Computed values

Crystal, Space group, Theory, Result
tetragonal AuAg3Pd12, #123, r2SCAN, mean Bader charge (Pd) -0.03 e; mean Bader charge (Ag) 0.16 e; mean Bader charge (Au) -0.15 e
orthorhombic CrSmS3, #62, r2SCAN, mean Bader charge (Sm) 1.95 e; mean Bader charge (Cr) 1.39 e; mean Bader charge (S) -1.12 e
orthorhombic Pd4Mg4Sc3, #71, r2SCAN, mean Bader charge (Sc) 1.52 e; mean Bader charge (Mg) 1.40 e; mean Bader charge (Pd) -2.54 e
tetragonal Ni14VGe, #123, r2SCAN, mean Bader charge (V) 1.13 e; mean Bader charge (Ni) -0.10 e; mean Bader charge (Ge) 0.21 e
monoclinic La6Ge2Te3S, #12, r2SCAN+rVV10, mean Bader charge (La) 1.56 e; mean Bader charge (Ge) -1.91 e; mean Bader charge (Te) -1.34 e; mean Bader charge (S) -1.52 e
tetragonal PtMn2Nb, #123, r2SCAN, mean Bader charge (Nb) 0.75 e; mean Bader charge (Mn) 0.39 e; mean Bader charge (Pt) -1.54 e
tetragonal Fe3Mn2Ge, #141, r2SCAN, mean Bader charge (Mn) 0.31 e; mean Bader charge (Fe) -0.03 e; mean Bader charge (Ge) -0.52 e
tetragonal PdMn4Ti5, #123, r2SCAN, mean Bader charge (Ti) 1.17 e; mean Bader charge (Mn) -1.14 e; mean Bader charge (Pd) -1.29 e